Simulation summary

According to HSE06 hybrid DFT, interstitial Bi in rhombohedral BiAlO3 (R3c) (remark: further charges may be stable) has an E(3+/1+) - E_VBM of 3.07 eV, an E_CBM - E(3+/1+) of 1.07 eV, an E(1+/1-) - E_VBM of 3.45 eV and an E_CBM - E(1+/1-) of 0.69 eV.
At the r2SCAN with HSE06 band edges level, a Zn vacancy (VZn) in ilmenite-type TiZnO3 (at the allowed chemical potentials that minimize its formation energy) (remark: further charges may be stable) shows a formation energy in the +3 charge state with the Fermi level at the valence band maximum of 0.79 eV, a formation energy in the +2 charge state with the Fermi level at the valence band maximum of 1.72 eV, a formation energy in the +1 charge state with the Fermi level at the valence band maximum of 3.04 eV, a formation energy in the 0 charge state with the Fermi level at the valence band maximum of 4.31 eV and a formation energy in the -2 charge state with the Fermi level at the valence band maximum of 6.08 eV.
According to r2SCAN+rVV10, K2Cu5Te5 (Cmcm) has an enthalpy of formation of -0.4 eV per atom.
According to r2SCAN + SOC, orthorhombic ordered Hg0.5Zn0.5Te (Pmn2_1, #31) (remark: The undoped crystal's own electrons and holes change the coefficient by 10 μV/K or more up to 10¹⁸ per cm³ at 600 K and up to 10¹⁹ at 900 K, and the second set's often at heavier doping and lower temperature too. Those values, of which some even have their sign reversed, hang on the gap, and on giving electrons and holes the same relaxation time. r2SCAN usually makes a gap too narrow. HSE06 gives these bands a gap of 0.69 eV) has a σ_a/τ (undoped, 600 K) of 0.12 ×10¹⁸ per Ω m s, a σ_a/τ (undoped, 900 K) of 0.55 ×10¹⁸ per Ω m s and a σ_bb/τ at zero doping and T = 900 K of 0.51 ×10¹⁸ per Ω m s.
At the r2SCAN+U level, monoclinic FeZnAs2O7 (P2_1/c, #14) shows a maximum sphere-projected spin moment of 3.37 μ_B and an energy of the most stable non-altermagnetic spin configuration with respect to the most stable altermagnetic one of -0.9 meV per magnetic atom.
According to r2SCAN meta-GGA, orthorhombic Zn3Ag2Ni (Cmmm, #65) has an orbital-resolved DOS at E_F for Ni 3d (eV⁻¹ per Ni atom) of 0.62, an orbital-resolved DOS at E_F for Ag 4d (eV⁻¹ per Ag atom) of 0.042 and an orbital-resolved DOS at E_F for Zn 3d (eV⁻¹ per Zn atom) of 0.006.
At the r2SCAN meta-GGA level, rhombohedral ZnYPO (R-3m, #166) shows a heat capacity per unit mass at 300 K of 0.440 J/(g K).
According to HSE12s, the neutral O interstitial (O_i) in hexagonal V5P3N (P6_3/mcm, #193) (periodic cell with 36 atoms) has a density of states N(E) averaged over approximately E_F ± 0.4 eV of 0.576 states/eV per atom.
At the r2SCAN+rVV10 level, monoclinic PoAt2Br6 (C2/c, #15) shows a polonium electric field gradient (V_zz) of 19.0 ×10²¹ V/m², an EFG asymmetry (Po) of 0.76, an astatine electric field gradient (V_zz) of 396 ×10²¹ V/m² and an EFG asymmetry (At) of 0.01.
According to r2SCAN meta-GGA, N on the O site complexed with Y on the Hf site (NO–YHf) in tetragonal HfSiO4 (I4_1/amd, #141) has a metastable E(3+/2+) - E_VBM of 0.55 eV.
At the r2SCAN meta-GGA level, NbVMn4 (F-43m) shows a color coordinate L* of 81, an a* coordinate in CIELAB color space of 0.00, a b* of 0.00 and a chroma (C*_ab) of 0.00.
At the HSE06 + SOC level, positive charge carriers (holes) in monoclinic Pt2Sr3O6 (C2/c, #15) (remark: The holes are so heavy that they may hop rather than move in bands, which the calculation assumes) shows a maximum power factor per unit relaxation time (PF/τ) at 300 K of 5.8 ×10¹⁰ W/(m K² s), a maximum power factor per unit relaxation time (PF/τ) at 600 K of 6.5 ×10¹⁰ W/(m K² s) and a maximum power factor per unit relaxation time (PF/τ) at 900 K of 7.4 ×10¹⁰ W/(m K² s).
According to r2SCAN+U, Sr4Bi4Mn2Nb4O23 (C2/m) has a splitting between the top valence band and the next same-spin band of 0.65 eV.
At the r2SCAN+rVV10 with HSE06 band edges level, C on the As site (CAs) in monoclinic Ga2InAs3 (Cc, #9) (4a (0.36, 0.41, 0.11), allowed μ_i giving the lowest defect ΔH_f) shows a defect formation energy E^f for a mid-gap Fermi level of 1.81 eV.
At the MACE-MPA-0 (machine-learned potential) level, cubic CuIrSc2 (Fm-3m, #225) ((110)-plane biaxial strain: +2.4%, cell clamped out of plane) shows a lowest Γ-point phonon frequency excluding acoustic modes (imaginary reported as negative) of 54.38 cm^-1.
According to r2SCAN meta-GGA, orthorhombic AgBaP3O9 (P2_12_12_1, #19) has a conduction-band density-of-states effective mass of 0.55 m_0, an effective density of states in the conduction band at 300 K of 1e+19 cm^-3, an energy separation to the next conduction band of 0.71 eV, a m_h* of 36 m_0, a density-of-states mass m_d* for holes of 20 m_0 and a N_V (300 K) of 2.3e+21 cm^-3.
According to r2SCAN+rVV10, orthorhombic AlMnBa2S5 (Cmc2_1, #36) has a density of 3.93 g/cm^3.
At the r2SCAN meta-GGA level, hexagonal Pt3PdCaB (P6/mmm, #191) shows a color coordinate L* of 81, an a* coordinate in CIELAB color space of 1, a b* of 5 and a chroma (C*_ab) of 5.
At the HSE06 + SOC level, electron carriers in orthorhombic SiOF2 (Pnna, #52) shows a maximum power factor per unit relaxation time (PF/τ) at 300 K of 3.2 ×10¹⁰ W/(m K² s), a maximum power factor per unit relaxation time (PF/τ) at 600 K of 9.7 ×10¹⁰ W/(m K² s) and a maximum power factor per unit relaxation time (PF/τ) at 900 K of 17 ×10¹⁰ W/(m K² s).
According to DFT-LDA, cubic Ca4LiB3N6 (Im-3m, #229) (remark: without LO-TO splitting) has a maximum zone-center phonon frequency (no LO-TO splitting) of 1772 cm^-1.
According to DD-r2SCANH, rhombohedral ordered Mg0.5Zn0.5Te (R3m, #160) (biaxially strained by +0.75% in the (0001) plane) has a calculated lowest direct bandgap of 2.519 eV.
At the r2SCAN + SOC level, electrons in HgCdS2 (Pmn21) (remark: The undoped crystal's own electrons and holes change the coefficient by 10 μV/K or more up to 10¹⁸ per cm³ at 900 K, and the second set's often at heavier doping and lower temperature too. Those values hang on the gap, and on giving electrons and holes the same relaxation time. r2SCAN usually makes a gap too narrow. HSE06 gives these bands a gap of 1.25 eV) shows a thermoelectric power (TEP) at 600 K with doping of 1e+18 per cubic centimetre of -288 uV/K and a thermoelectric power (TEP) at 600 K with doping of 1e+19 per cubic centimetre of -124 uV/K.
According to DFT (PBEsol), Gd3SnC (Pm-3m) has an enthalpy of formation of -0.7 eV per atom.
According to r2SCAN meta-GGA, orthorhombic ZrInLiS4 (Imma, #74) has a CBM effective mass of 0.51 m_0.